Ti2Ge3Se (space group Cmcm, no. 63) by r2SCAN -> cell volume (Z = 4) 398.2 Å³
CaSc2Cu9 (space group R-3m, no. 166) by r2SCAN -> cell volume (hexagonal axes, Z = 3) 528.5 Å³
ordered Hf0.5Ti0.5IrCoGa (space group P-4m2, no. 115) by LDA (remark: doubtful: it relaxed to a cell whose proportions differ from the given one's by over 8%) -> cell volume (8 atoms) 107.3 Å³
wurtzite-kesterite Ag2ZnSnS4 by r2SCAN -> cell volume (Z = 2) 368.5 Å³, volume per atom 23.03 Å³
ThNiGe3 (space group P2/m, no. 10) by r2SCAN -> cell volume 189.3 Å³, number of atoms in the cell 10
Sc2S3 (space group Fddd, no. 70) by r2SCAN+D3(BJ) -> cell volume (Z = 16) 1673 Å³
In2TeSe5 (space group P1, no. 1) by r2SCAN+rVV10 -> cell volume 1365 Å³, number of formula units Z 6
MoGeSi (space group P21/m, no. 11) by PET-OMat-S (machine-learned potential) -> cell volume (Z = 4) 182.1 Å³, volume per atom 15.18 Å³
Ba2Ac2O4IBr (space group Amm2) by MACE-MPA-0 (machine-learned potential) -> cell volume 545.1 Å³, number of formula units Z 2, volume per atom 27.26 Å³
Ag2ZnCoS3 (space group Ima2) by r2SCAN+rVV10 -> cell volume (Z = 16) 1989 Å³
Ba2PaSe2S2 (space group I4/mmm, no. 139) by r2SCAN+rVV10 -> cell volume (14 atoms) 446.5 Å³
PbCdTe2 (space group R-3m, no. 166) by PBE -> cell volume (hexagonal axes, 12 atoms) 380.2 Å³
IrNi3Si4 (space group R3, no. 146) by MACE-MPA-0 (machine-learned potential) -> cell volume (hexagonal axes, 24 atoms) 284.4 Å³
MoCr2Si6 (space group C222, no. 21) by r2SCAN -> cell volume (Z = 2) 220.0 Å³
AlVCl6 (space group R-3, no. 148) by PBEsol -> cell volume (hexagonal axes, Z = 3) 484.7 Å³, volume per atom 20.20 Å³
HfSnS2SeTe (space group P1, no. 1) by rev-vdW-DF2 -> cell volume (Z = 2) 315.6 Å³
BaCa2Zr2O7 (space group Cmc21, no. 36) by r2SCAN -> cell volume (48 atoms) 689.8 Å³
CaCo2Sn2 (space group I4/mmm) by r2SCAN -> cell volume 197.3 Å³, number of atoms in the cell 10
Ir2CuMg (space group Cmm2, no. 35) by HSE06 -> cell volume 115.1 Å³, number of formula units Z 2
RuReO4 (space group P2/c) by PBEsol -> cell volume (12 atoms) 122.3 Å³
SnMoS4 (space group Cm, no. 8) by rVV10 -> cell volume 256.7 Å³, number of formula units Z 2
Tl2ZnFeF6 (space group Immm, no. 71) by r2SCAN+U -> cell volume 286.4 Å³, number of formula units Z 2, volume per atom 14.32 Å³
Rb2NiMnCl6 (space group P4/mmm, no. 123) by r2SCAN+U+rVV10 -> cell volume (Z = 1) 238.9 Å³
SnGeO4 (space group P2/c) by r2SCAN -> cell volume 125.3 Å³, number of formula units Z 2, volume per atom 10.44 Å³
WMo2STe5 (space group Cm, no. 8) by optB86b-vdW -> cell volume (Z = 2) 440.6 Å³, volume per atom 24.48 Å³
MoPd2 (space group Cmcm, no. 63) by PBEsol -> cell volume (12 atoms) 174.7 Å³
BAl2P2As (space group I-4m2, no. 119) by PET-OMat-S+D3(BJ) (machine-learned potential) -> cell volume (Z = 2) 213.6 Å³, volume per atom 17.80 Å³
SmPd5Ag4 (space group Cmmm, no. 65) by r2SCAN -> cell volume (20 atoms) 339.6 Å³
MgSnP2 (space group R3m) by PBE -> cell volume (hexagonal axes) 308.0 Å³, number of atoms in the cell 12
ScSi2 (space group Cmcm, no. 63) by PBEsol -> cell volume 194.8 Å³, number of atoms in the cell 12
Cs2C7N10 (space group P1, no. 1) by r2SCAN -> cell volume 335.5 Å³, number of formula units Z 1, volume per atom 17.66 Å³
K2ZrBr4Cl2 (space group C2/m, no. 12) by r2SCAN+rVV10 -> cell volume (18 atoms) 546.1 Å³, volume per atom 30.34 Å³